CHGNet 0.3.0 (machine-learned potential) run on CdHgNi4O8 (F-43m, cubic) finished: cell volume = 652.7 Å³, number of formula units Z = 4, volume per atom = 11.66 Å³
r2SCAN+rVV10 run on HfOSe (P4/nmm, tetragonal) finished: cell volume (Z = 2) = 87.42 Å³, volume per atom = 14.57 Å³
DFT-r2SCAN run on CaNi2Si (P6_3/mmc, hexagonal) finished: cell volume = 133.8 Å³, number of formula units Z = 2
DFT-r2SCAN run on HgNb2O6 (Pbcn, orthorhombic) finished: cell volume = 461.2 Å³, number of atoms in the cell = 36
TM run on YTiS (P4/nmm, tetragonal) finished: cell volume = 122.5 Å³, number of formula units Z = 2, volume per atom = 20.42 Å³
r2SCAN+rVV10 run on H2O (dihydrogen monoxide) (P4_2nm, tetragonal) finished: cell volume (Z = 2) = 36.48 Å³
DFT-r2SCAN run on TlAlV2O8 (C2/m, monoclinic) finished: cell volume (24 atoms) = 301.9 Å³
DFT-r2SCAN run on Sn5GeSi2C2 (Cm, monoclinic) finished: cell volume (20 atoms) = 448.3 Å³, volume per atom = 22.41 Å³